Simulation summary

At the r2SCAN+rVV10 level, monoclinic C17H13N3OS (P2_1/m) shows a conventional cell volume of 701.4 Å³ and a number of atoms in the cell of 70.
At the PET-OMat-S (machine-learned potential) level, hexagonal CMn2Sb (P6_3/mmc) shows a conventional cell volume (Z = 2) of 104.8 Å³ and a volume per atom of 13.10 Å³.
According to r2SCAN+rVV10, monoclinic C5H11Cl2N3 (P2_1) has a conventional cell volume of 409.9 Å³ and a number of atoms in the cell of 42.
According to r²SCAN, tetragonal HfO6Sn2 (P4_2/mnm) has a conventional cell volume (18 atoms) of 221.0 Å³ and a volume per atom of 12.28 Å³.